DFT results

Y2Pt5Ga4 in Pnnm; r²SCAN; net magnetic moment: 0.00 μB/atom
Ba<sub>8</sub>Al in I4/mmm; r²SCAN; net magnetic moment: 0.00 μB/atom
SrRu2SiBi2 in P21/m; r²SCAN (remark: the magnetic order is undecided); net magnetic moment: 0.00 μB/atom
Bi<sub>6</sub>IrO<sub>12</sub> in R3; r²SCAN; net magnetic moment: 0.00 μB/atom